Q: What does r2SCAN+rVV10 give for Y2GeBr2 (P-3m1)?
A: The hole mass (in the ab plane) is 0.75 m_e and the hole mass (along c) is 19 m_e.

Q: What does r2SCAN+U give for monoclinic SrV$_{3}$O$_{8}$ (C2/m)?
A: The shear modulus is 36.1 GPa, the Young's modulus is 90.3 GPa, the Poisson ratio is 0.25, the density is 3.62 g/cm³, the hydrostatic bulk modulus is 51.2 GPa and the universal anisotropy index is 1.2.

Q: What does r2SCAN+rVV10 give for triclinic C$_{14}$H$_{13}$NO$_{5}$ (P$\bar{1}$)?
A: The volume is 9.1 Å³/atom.

Q: What does hybrid DFT (HSE06) give for the (10$\bar{1}$0) surface plane of rhombohedral BaPdAg$_{2}$In$_{4}$ (R$\bar{3}$m) (5.4-Å-thick slab) (remark: doubtful)?
A: The work function is 3.56 eV.